r2SCAN gives ZnMgO$_{2}$ [#123] (-3% uniaxial strain along [110]) a mean transverse normal strain of 1.021 %.

r2SCAN gives Ni2In3 [P-3m1] (-1.6% uniaxial strain along [11-20]) a mean transverse normal strain of 0.493 %.